With DFT-HSE06, we obtain for the (010) face of monoclinic Cs$_2$K$_2$OsO$_4$ (#12) (9.6 Å thick film) a mean nearest-neighbor separation of 2.249 Å, a slab thickness d between the centres of the outermost atoms of 8.889 Å and a min. internuclear distance of 1.828 Å. With r²SCAN+rVV10, we obtain for a 2D sheet of monoclinic CrGaSe$_3$ (#11) (1L) a mean nearest-neighbor separation of 2.418 Å, a height difference Δz between the highest and lowest atoms of 7.208 Å, a cell length a of 3.726 Å and a cell parameter along the b axis of 6.283 Å. With DFT-r2SCAN, we obtain for trigonal Pb$_4$Zn$_2$Se$_5$Te (#164) (keeping the Pb$_4$Cd$_2$Se$_5$Te lattice) a mean nearest-neighbor separation of 3.008 Å and an average of the 6 shortest interatomic distances from the Zn site of 2.908 Å. Calculations on the (100) face of tetragonal Zr$_4$TaC$_4$ (#87) (10.9 Å thick film) with DFT-r2SCAN yield a mean nearest-neighbor separation of 2.174 Å, a slab thickness d between the centres of the outermost atoms of 10.17 Å and a min. internuclear distance of 2.022 Å. Calculations on orthorhombic InAlAsBi (#59) (keeping the InAlAsSb lattice) with DFT-PBEsol yield a mean nearest-neighbor separation of 2.798 Å and an average of the 7 shortest interatomic distances from the Bi site of 2.982 Å. With r²SCAN+rVV10, we obtain for 2H-molybdenum ditelluride (#194) (-1.5% axial strain along [1$\bar{1}$00] at fixed cross-section) a mean nearest-neighbor separation of 2.709 Å, a min. Te–1NN distance of 2.709 Å and a longest Te bond length in the first coordination shell of 2.718 Å. Calculations on the (110) face of tetragonal Ag$_4$TeSe$_5$ (#87) (6.2 Å thick film) with DFT-r2SCAN yield a mean nearest-neighbor separation of 2.671 Å, a slab thickness d between the centres of the outermost atoms of 4.726 Å and a min. internuclear distance of 2.620 Å. Calculations on tetragonal ZnLa$_2$N$_2$ (#139) (keeping the MgLa$_2$N$_2$ lattice) with DFT-r2SCAN yield a mean nearest-neighbor separation of 2.342 Å and an average of the 2 shortest interatomic distances from the Zn site of 2.168 Å.